Simulation summary

Pr<sub>3</sub>Rb<sub>3</sub>P<sub>4</sub>S<sub>16</sub> (P-1), native praseodymium interstitial (Pr<sub>i</sub>), optimal growth conditions for forming the defect; r2SCAN+rVV10 with HSE06 band edges (remark: further charges may be stable); formation energy with Fermi level at valence band top (charge 0): 4.08 eV; formation energy with Fermi level at valence band top (charge -1): 6.35 eV; formation energy with Fermi level at valence band top (charge -2): 9.61 eV
Ba5Se4S (Immm), interstitial S, in the growth that favours it most; r2SCAN+rVV10 with HSE06 band edges (remark: further charges may be stable); formation energy with Fermi level at valence band top (charge +2): 0.71 eV; formation energy with Fermi level at valence band top (charge +1): 0.97 eV; formation energy with Fermi level at valence band top (charge 0): 1.09 eV; formation energy with Fermi level at valence band top (charge -2): 5.97 eV
tin(II) oxide carbodiimide (Pccn), oxygen vacancy (V<sub>O</sub>), equilibrated with the crystal's decomposition phases; r2SCAN with HSE06 band edges (remark: further charges may be stable); formation energy with Fermi level at valence band top (charge +2): 0.47 eV; formation energy with Fermi level at valence band top (charge +1): 0.87 eV; formation energy with Fermi level at valence band top (charge 0): 1.45 eV
BaAl<sub>4</sub>O<sub>7</sub> (barium aluminum oxide) (Pnma), oxygen vacancy (V<sub>O</sub>), Wyckoff 8d, x = 0.11, y = 0.61, z = 0.65, optimal growth conditions for forming this defect; r2SCAN with HSE06 band edges (remark: further charges may be stable); formation energy with Fermi level at valence band top (charge +2): -7.08 eV; formation energy with Fermi level at valence band top (charge +1): -2.65 eV; formation energy with Fermi level at valence band top (charge 0): 0.74 eV
CdCu<sub>2</sub>SiSe<sub>4</sub> (Pmn2<sub>1</sub>), phosphorus dopant on a silicon site (P<sub>Si</sub>), optimal growth conditions for forming the defect; r2SCAN with HSE06 band edges; formation energy with Fermi level at valence band top (charge +1): 0.89 eV; formation energy with Fermi level at valence band top (charge 0): 1.93 eV; formation energy with Fermi level at valence band top (charge -1): 3.13 eV
MgHgSn<sub>2</sub>As<sub>4</sub> (magnesium mercury tin arsenide) (I-4), aluminum dopant on a magnesium site (Al<sub>Mg</sub>), optimal growth conditions for forming the defect; r2SCAN+rVV10 with HSE06 band edges (remark: further charges may be stable); formation energy with Fermi level at valence band top (charge +1): -0.31 eV; formation energy with Fermi level at valence band top (charge 0): 0.14 eV
AgZn<sub>3</sub>GaS<sub>5</sub> (silver zinc gallium sulfide) (P1), promethium dopant on a silver site (Pm<sub>Ag</sub>), Wyckoff position 1a at (0, 0, 0), chemical potentials most favourable to the defect; r2SCAN with HSE06 band edges (remark: further charges may be stable); formation energy with Fermi level at valence band top (charge +2): -0.81 eV; formation energy with Fermi level at valence band top (charge +1): 1.42 eV; formation energy with Fermi level at valence band top (charge 0): 3.75 eV
BaAg<sub>2</sub>SnSe<sub>4</sub> (barium silver tin selenide) (I222), barium vacancy (V<sub>Ba</sub>), optimal growth conditions for forming the defect; r2SCAN+rVV10 with HSE06 band edges; formation energy with Fermi level at valence band top (charge 0): 0.41 eV; formation energy with Fermi level at valence band top (charge -1): 0.44 eV; formation energy with Fermi level at valence band top (charge -2): 0.57 eV
Ta<sub>2</sub>FePtSn<sub>2</sub> intermetallic (I-42d), antimony dopant on a tin site (Sb<sub>Sn</sub>), optimal growth conditions for forming the defect; r2SCAN with HSE06 band edges (remark: further charges may be stable); formation energy with Fermi level at valence band top (charge +1): -0.40 eV; formation energy with Fermi level at valence band top (charge 0): 1.00 eV
La3Cu3Bi4 (I-43d), Cu on La's site, in the growth that favours it most; r2SCAN+rVV10 with HSE06 band edges (remark: further charges may be stable); formation energy with Fermi level at valence band top (charge 0): 2.70 eV; formation energy with Fermi level at valence band top (charge -1): 2.71 eV; formation energy with Fermi level at valence band top (charge -2): 2.77 eV; formation energy with Fermi level at valence band top (charge -3): 3.93 eV
Ti3O3N2 (Cmcm), N vacancy, in equilibrium with the phases into which the crystal would decompose; r2SCAN with HSE06 band edges (remark: further charges may be stable); formation energy with Fermi level at valence band top (charge +3): -3.62 eV; formation energy with Fermi level at valence band top (charge +2): -1.69 eV; formation energy with Fermi level at valence band top (charge +1): 0.23 eV
LiGeBO<sub>4</sub> (I-4), germanium antisite on the lithium site (Ge<sub>Li</sub>), optimal growth conditions for forming the defect; r2SCAN with HSE06 band edges (remark: further charges may be stable); formation energy with Fermi level at valence band top (charge +3): -5.52 eV; formation energy with Fermi level at valence band top (charge +2): -3.25 eV; formation energy with Fermi level at valence band top (charge +1): -1.04 eV; formation energy with Fermi level at valence band top (charge 0): 4.39 eV; formation energy with Fermi level at valence band top (charge -1): 8.55 eV
BiAgP<sub>2</sub>S<sub>6</sub> (P-1), nitrogen dopant on a sulfur site (N<sub>S</sub>), Wyckoff 2i, x = 0.32, y = 0.3, z = 0.03, growth conditions giving the defect its lowest formation energy; r2SCAN+rVV10 with HSE06 band edges (remark: further charges may be stable); formation energy with Fermi level at valence band top (charge +1): 3.04 eV; formation energy with Fermi level at valence band top (charge 0): 2.68 eV; formation energy with Fermi level at valence band top (charge -1): 2.85 eV; formation energy with Fermi level at valence band top (charge -2): 5.16 eV; formation energy with Fermi level at valence band top (charge -3): 7.20 eV
Lu<sub>4</sub>Zr<sub>3</sub>O<sub>12</sub> (lutetium zirconium oxide) (P1), oxygen vacancy (V<sub>O</sub>), Wyckoff position 1a at (0.57, 0.12, 0.46), chemical potentials most favourable to the defect; r2SCAN with HSE06 band edges (remark: further charges may be stable); formation energy with Fermi level at valence band top (charge +2): -6.93 eV; formation energy with Fermi level at valence band top (charge +1): -3.16 eV; formation energy with Fermi level at valence band top (charge 0): 1.04 eV; formation energy with Fermi level at valence band top (charge -1): 6.03 eV; formation energy with Fermi level at valence band top (charge -2): 11.27 eV
strontium gallate (P2<sub>1</sub>/c), gallium vacancy (V<sub>Ga</sub>), crystallographic site 4e at (0.3, 0.59, 0.89), synthesis conditions most favoring the defect; r2SCAN with HSE06 band edges; formation energy with Fermi level at valence band top (charge -3): 12.95 eV
rubidium hexachloroplatinate(IV) (Fm-3m), barium dopant on a rubidium site (Ba<sub>Rb</sub>), optimal growth conditions for forming the defect; r2SCAN+rVV10 with HSE06 band edges (remark: further charges may be stable); formation energy with Fermi level at valence band top (charge +1): -1.76 eV; formation energy with Fermi level at valence band top (charge 0): 0.36 eV